Calculated properties

Compound	Symmetry	Functional	Result
Sr2AuO2Cl	R-3m, No. 166	r2SCAN+D3(BJ)	cell volume V (hexagonal axes) 393.1 Å³; number of atoms in the cell 18
Ga2TiO5	Cmcm, No. 63	r2SCAN	cell volume V 354.9 Å³; number of formula units Z 4
CsRbPtCl6	F-43m, No. 216	PET-OMat-S (machine-learned potential)	cell volume V 1129 Å³; number of atoms in the cell 36; volume per atom 31.36 Å³
In3Al2P3Sb2	R3m, No. 160	SevenNet-0 (machine-learned potential)	cell volume V (hexagonal axes) 830.2 Å³; number of formula units Z 3; volume per atom 27.67 Å³
Ta4C3Si	Pmm2, No. 25	PBEsol	cell volume V (Z = 1) 101.8 Å³
BaMgF4	Cmc21	AM05	cell volume V 355.4 Å³; number of atoms in the cell 24
Al2NP	P3m1, No. 156	PBEsol	cell volume V 59.77 Å³; number of formula units Z 1
ScIn3O6	Cm, No. 8	PBEsol	cell volume V (Z = 2) 261.7 Å³
AgCu2Sn	Ama2, No. 40	r2SCAN	cell volume V 252.7 Å³; number of formula units Z 4
ordered Na0.5Li0.5TaO3	R3, No. 146	PBEsol	cell volume V (hexagonal axes, 30 atoms) 360.3 Å³
Nb3Mn	Cmmm, No. 65	PBEsol	cell volume V (8 atoms) 126.2 Å³; volume per atom 15.78 Å³
LaRuZn	P-62m, No. 189	PBEsol	cell volume V (Z = 3) 174.2 Å³